SrN2 in I4/mmm
functional: r2SCAN meta-GGA
net magnetic moment: 0.00 μB per atom

CsRb2CrO4 in I-42m
functional: r²SCAN+U
net magnetic moment: 0.12 μB per atom